First-principles data

| Crystal | Symmetry | System | Theory | Remark | Result |
|---|---|---|---|---|---|
| GaP(110) (F-43m)/CuAlS2(110) (I-42d) stack | - | - | r2SCAN+rVV10 | - | work of separation W_sep 1.69 J/m^2; shortest interatomic distance across the interface 2.21 Å; interfacial dipole shift -0.11 eV |
| tetragonal PtZr4Ge | I422, No. 97 | - | r2SCAN | - | ρ_0λ along c 15.52 10⁻¹⁶ Ω m² |
| tetragonal RbFr2H3 | I4/mmm, No. 139 | -2% biaxial strain in the (100) plane | HSEsol+SOC | - | calculated minimum direct energy gap 2.813 eV |
| cubic InMgSrBa | F-43m, No. 216 | - | PBEsol | - | density of electronic states g(E) within roughly 0.2 eV on either side of the Fermi level 0.859 states/eV per atom; average band velocity magnitude at E_F 3.648 10⁵ m/s; G_VRH 14.79 GPa; aggregate Young's modulus Y (VRH) 36.86 GPa; elastic tensor component C11 33.39 GPa; elastic tensor component C12 19.58 GPa |
| siderite (FeCO3) | - | - | HSE06+D3 | D3 may have made this false | calculated band gap E_g 3.70 eV |
| tetragonal MnCr5Si2 | P-4m2, No. 115 | V_Mn× defect, 32-atom cell | LDA | - | density of electronic states g(E) within roughly 0.4 eV on either side of the Fermi level 0.784 states/eV per atom |
| orthorhombic Cu2Y4SrBaO10 | Pmc21, No. 26 | - | r2SCAN | - | net magnetization 0.00 μB/atom |
| tetragonal VSi2 | I4/mmm, No. 139 | - | r2SCAN | - | mean Bader charge on vanadium atoms 0.88 e; mean Bader charge on silicon atoms -0.44 e |
| MgAu(111) (Pm-3m) on top of BN(0001) (P63/mmc) | - | - | r2SCAN+rVV10 with HSE06 band edges | this method failed a lab check: a barrier's change between two metals on one substrate | n-type Schottky barrier 2.62 eV; p-type Schottky barrier 2.90 eV |
| monoclinic V2Mg2O7 | C2/c, No. 15 | - | r2SCAN | - | average frequency weighted by the Mg partial VDOS 322 1/cm; average frequency weighted by the V partial VDOS 419 1/cm; average frequency weighted by the O partial VDOS 445 1/cm |
| tetragonal SnZnSb2 | I-42d, No. 122 | +3.6% biaxial strain in the (001) plane, other dimensions held | r2SCAN | without LO-TO splitting | highest phonon wavenumber at q = 0 (without LO–TO splitting) 176 1/cm |
| RhIn3 | P42/mnm | (001) surface, ending in In over RhIn | r2SCAN | - | Δz of surface In (positive away from the slab center) -0.07 Å |
| LiP | P21/c | - | HSE06 + SOC | - | intrinsic carrier conc. (T = 900 K) 1.1e+16 cm⁻³ |
| monoclinic PdTa2S6 | C2/m, No. 12 | - | r2SCAN+rVV10 | - | 4d orbital population per Pd atom (occupied states) 8.8; occupied Pd 4d band centre relative to E_F -3.53 eV; 5d orbital population per Ta atom (occupied states) 3.6; 3p orbital population per S atom (occupied states) 4.4; occupied S 3p band centre relative to E_F -3.52 eV |
| cubic Tl2SiF6 | Fm-3m, No. 225 | - | r2SCAN | - | 6s orbital population per Tl atom (occupied states) 1.9; centre of gravity of the occupied Tl 6s states with respect to the top of the valence band -1.31 eV; 6p orbital population per Tl atom (occupied states) 0.4; centre of gravity of the occupied Tl 6p states with respect to the top of the valence band -3.06 eV; 3p orbital population per Si atom (occupied states) 0.7; centre of gravity of the occupied Si 3p states with respect to the top of the valence band -4.98 eV |
| tetragonal FeMnTaTi | P4mm, No. 99 | - | r2SCAN + SOC | - | m_orb(Ti) for M ∥ c -0.002 μ_B; local orbital moment on Ta for spin quantisation along the a axis -0.007 μ_B |
| orthorhombic SnNi2Y2 | Immm, No. 71 | - | HSE06 | - | calculated band gap E_g 0.00 eV |
| hexagonal CoMo4Zr9 | P63/mmc, No. 194 | - | r2SCAN | - | root-mean-square displacement of Zr along one axis at 0 K 0.038 Å; root-mean-square displacement of Mo along one axis at 0 K 0.035 Å; root-mean-square displacement of Co along one axis at 0 K 0.045 Å |
| monoclinic Rb2AgS3C3N3 | P21/c, No. 14 | (110) surface, top layer Rb, then N and N | r2SCAN | - | surface energy σ 0.18 J/m^2 |
| LaNi3Ir2 | P6/mmm | - | r2SCAN | - | total DOS at the Fermi energy calculated with SOC 0.75 per eV per atom; E_coh with spin-orbit coupling 5.46 eV per atom |
| tetragonal GaCu2Ni5 | I4/mmm, No. 139 | - | r2SCAN | - | net magnetization 0.22 μB/atom |
| 1T-NbTe2 | - | nanosheet, 2 layers | r2SCAN+D3(BJ) | - | energy of cleavage 0.46 J/m^2 |
| trigonal CaAg2C2O6 | P-3, No. 147 | - | r2SCAN+rVV10 | - | m_e* (DOS) 0.66 m0; N_c at 300 K 1.4e+19 cm⁻³; energy distance from the lowest conduction band to the next 2.18 eV; effective hole mass 3.1 m0; m_dh* 11 m0; N_V (300 K) 8.8e+20 cm⁻³ |
| rhombohedral CdRb2Cs2P2 | R-3m, No. 166 | - | PBEsol | doubtful | static dielectric constant 8.8 |